Calculations on Ta2Si3Te in P4/nmm with r²SCAN+rVV10 yield a unit cell volume of 205.2 Å³ and a number of atoms in the cell of 12.

Calculations on the Ni-Cu-Al compound NiCuAl2 in Cmme with N12 yield a conventional cell volume of 199.2 Å³ and a number of atoms in the cell of 16.

With PBEsol, we obtain for ZrSiGe2 in P3m1 a volume of the conventional unit cell (Z = 3) of 290.1 Å³.

Calculations on RhPtAl2 in P4/mmm with MACE-MPA-0 (machine-learned potential) yield a volume of the conventional unit cell (Z = 1) of 56.34 Å³.

Calculations on nickel oxide (Ni3O4) in Fd-3m with r2SCAN yield a unit cell volume of 518.1 Å³ and a number of atoms in the cell of 56.

Calculations on cadmium beryllium selenide (CdBe2Se3) in Fdd2 with r²SCAN+rVV10 yield a unit cell volume of 1951 Å³ and a number of atoms in the cell of 96.

With LDA, we obtain for ScGa in Cmcm a unit cell volume of 149.5 Å³ and a number of formula units Z of 4.

Calculations on LiSbSe2 in I41/amd with r²SCAN+rVV10 yield a unit cell volume (Z = 4) of 363.8 Å³.